DFT results

Crystal  Symmetry  Method  Maximum local magnetic moment [μ_B]  Js [T]  Magnitude of the spin polarisation P at the Fermi energy [%]  min(E_non-FM) − EFM [meV per magnetic atom]
Cs2AgCoBr6  Fm-3m  r2SCAN+rVV10  2.25  0.00  0.0  -210.9